Calculated properties

[MACE-MPA-0 (machine-learned potential)] NaBa2O6I (Fm-3m): cell volume (40 atoms) = 607.4 Å³
[r2SCAN+D3(BJ)] Sn2ZrSe6 (R-3): cell volume (hexagonal axes) = 714.9 Å³, number of atoms in the cell = 27
[LDA] Sc3PdGa3Ge2 (P-62m): cell volume (Z = 1) = 148.8 Å³
[rVV10] ZrMoS4 (Cm): cell volume (Z = 2) = 243.3 Å³, volume per atom = 20.28 Å³
[r2SCAN+rVV10] zinc-blende gallium arsenide: cell volume = 180.2 Å³, number of atoms in the cell = 8, volume per atom = 22.53 Å³
[HSE] La4Al6O15 (C2/c): cell volume = 1356 Å³, number of formula units Z = 4
[r2SCAN+rVV10] Pu2OBr3 (C2/m): cell volume = 625.7 Å³, number of formula units Z = 4
[r2SCAN+rVV10] Hf6Ge7Se7 (Amm2): cell volume = 771.6 Å³, number of formula units Z = 2, volume per atom = 19.29 Å³
[r²SCAN] TaZn2Ga (I4/mmm): cell volume = 123.9 Å³, number of formula units Z = 2
[MACE-MPA-0 (machine-learned potential)] Y3CoAl3Sn2 (P-62m): cell volume (9 atoms) = 193.5 Å³
[SevenNet-0 (machine-learned potential)] MgLaAgSi2 (F222): cell volume (Z = 4) = 408.6 Å³
[WC] MoPd4 (R-3m): cell volume (hexagonal axes, 15 atoms) = 220.4 Å³
[HSE] K6GeO4(SO4) (P2_1): cell volume (32 atoms) = 570.2 Å³
[r²SCAN] Y3Ru4Ga4 (I-43m): cell volume = 429.4 Å³, number of atoms in the cell = 22
[HSE] BaO3 (Aea2): cell volume = 271.4 Å³, number of formula units Z = 4, volume per atom = 16.96 Å³
[r²SCAN] LuCu3S3 (R-3): cell volume (hexagonal axes, 42 atoms) = 712.3 Å³
[AM05] Ba2AuAs (Fm-3m): cell volume (Z = 4) = 495.8 Å³
[r2SCAN+D4] monoclinic gallium(III) selenide: cell volume (Z = 4) = 494.0 Å³
[r2SCAN+rVV10] CsKSnS3 (C2/m): cell volume (24 atoms) = 778.1 Å³
[PBE+U] Ag2Ti7Cr2O19 (C2/m): cell volume = 722.4 Å³, number of atoms in the cell = 60
[r²SCAN] BaReF6 (R-3): cell volume (hexagonal axes, 24 atoms) = 554.0 Å³
[r²SCAN] ScIr2BeB (I4mm): cell volume (Z = 2) = 130.9 Å³, volume per atom = 13.09 Å³
[r²SCAN] HoCo4B (P6/mmm): cell volume = 145.8 Å³, number of formula units Z = 2, volume per atom = 12.15 Å³
[GGA-PBEsol] NaSr4Ta3O12 (Im-3m): cell volume (Z = 2) = 531.4 Å³, volume per atom = 13.29 Å³